Computed values

crystal & symmetry & method & result \\
\hline
Tl3RhO6 & R-3 & r2SCAN & main component V_zz of the EFG tensor at Tl -14.7 ×10²¹ V/m²; EFG asymmetry parameter η at the Tl site 0.54 \\
CaPt₂Zn₅ & Immm, orthorhombic & r2SCAN & main component V_zz of the EFG tensor at Ca 4.07 ×10²¹ V/m²; EFG asymmetry parameter η at the Ca site 0.07; magnitude of e²qQ/h at the Ca site 4.01 MHz; highest ν_NQR(Ca) 0.859 MHz \\
Zr₂MnGa₈ & P4/mmm, tetragonal & r2SCAN & main component V_zz of the EFG tensor at Zr -1.10 ×10²¹ V/m²; EFG asymmetry parameter η at the Zr site 0.00; magnitude of e²qQ/h at the Zr site 4.66 MHz; highest ν_NQR(Zr) 1.40 MHz; main component V_zz of the EFG tensor at Mn 2.04 ×10²¹ V/m²; EFG asymmetry parameter η at the Mn site 0.00 \\
CrPt2Cu & P4/mmm & r2SCAN & main component V_zz of the EFG tensor at Cu -1.17 ×10²¹ V/m²; EFG asymmetry parameter η at the Cu site 0.00; magnitude of e²qQ/h at the Cu site 6.24 MHz; highest ν_NQR(Cu) 3.12 MHz \\